[r2SCAN+U and HSE06] Ti3Ni3Te2O16 in Cm: elastic constant C44 = 44.8 GPa, elastic constant C55 = 53.8 GPa, elastic constant C66 = 64.4 GPa, elastic constant C15 = 15.6 GPa, elastic constant C25 = 7.9 GPa, elastic constant C35 = 14.8 GPa
[r²SCAN] Zr2CN in C2/c: elastic constant C11 = 491 GPa, elastic constant C12 = 142 GPa, elastic constant C13 = 112 GPa, elastic constant C22 = 490 GPa, elastic constant C23 = 115 GPa, elastic constant C33 = 506 GPa
[r²SCAN] BiSbTeO6 in P-31c: elastic constant C11 = 209 GPa, elastic constant C12 = 162 GPa, elastic constant C13 = 94.4 GPa, elastic constant C33 = 132 GPa, elastic constant C44 = 57.6 GPa, elastic constant C15 = -2.3 GPa
[r2SCAN+rVV10] Ba6N2Te3 in R-3c: elastic constant C11 = 71.0 GPa, elastic constant C12 = 23.5 GPa, elastic constant C13 = 15.8 GPa, elastic constant C33 = 73.3 GPa, elastic constant C44 = 14.7 GPa, elastic constant C14 = 0.4 GPa
[r²SCAN] CoSn2 in Cmce: elastic constant C44 = 58.4 GPa, elastic constant C55 = 49.2 GPa, elastic constant C66 = 49.6 GPa
[r²SCAN] Ni4CuAl5 in P4/mmm: elastic constant C11 = 224 GPa, elastic constant C12 = 142 GPa, elastic constant C13 = 141 GPa, elastic constant C33 = 218 GPa, elastic constant C44 = 129 GPa, elastic constant C66 = 130 GPa
[r2SCAN+rVV10] BiZnBa2As in P21/m: elastic constant C46 = -2.6 GPa
[r²SCAN] AuPtYLa in Amm2: elastic constant C11 = 121 GPa, elastic constant C12 = 71.2 GPa, elastic constant C13 = 81.1 GPa, elastic constant C22 = 106 GPa, elastic constant C23 = 67.7 GPa, elastic constant C33 = 141 GPa